Calculated properties

Within r²SCAN shifted to the HSE06 gap, RbCO2N4 (C2/c) is found to have a theoretical absorption edge offset above E_g of 0.00 eV, a direct absorption onset at α = 10 μm⁻¹ of 3.37 eV, a direct absorption coefficient at 589 nm of 0.00 per μm and an ideal solar conversion efficiency of a 0.5 micron thick PV cell without phonon-assisted absorption of 12.7 %.

tetragonal silver(I,III) oxide was studied in r²SCAN shifted to the HSE06 gap, where its theoretical absorption edge offset above E_g equals 0.19 eV, its direct absorption onset at α = 10 μm⁻¹ equals 1.18 eV, its direct absorption coefficient at 589 nm equals 38 per μm and its ideal solar conversion efficiency of a 0.5 micron thick PV cell without phonon-assisted absorption equals 25.8 %.

Within r²SCAN+rVV10 shifted to the HSE06 gap, OSiSr₃ (Imma) is found to have a theoretical absorption edge offset above E_g of 0.05 eV, a direct absorption onset at α = 10 μm⁻¹ of 1.31 eV, a direct absorption coefficient at 589 nm of 23 per μm and an ideal solar conversion efficiency of a 0.5 micron thick PV cell without phonon-assisted absorption of 17.3 %.

Pb₂S₆UY (R3) was studied in r²SCAN+rVV10 shifted to the HSE06 gap, where its theoretical absorption edge offset above E_g equals 0.28 eV, its direct absorption onset at α = 10 μm⁻¹ equals 2.68 eV, its direct absorption coefficient at 589 nm equals 0.00 per μm and its ideal solar conversion efficiency of a 0.5 micron thick PV cell without phonon-assisted absorption equals 11.8 %.